First-principles data

Compound	Symmetry	System	Theory	Result
Tl4SrU3O12	Im-3m	-	r2SCAN	calculated E_gap with SO coupling 1.59 eV
Ag1.5Cu0.5CdGeS4	Pmn21	random alloy	HSE06	calculated E_gap with SO coupling 1.64 eV; calculated band-gap bowing 0.48 eV
copper gold antimonide Cu4AuSb	F-43m, no. 216	-	HSE06	calculated E_gap with SO coupling 0.00 eV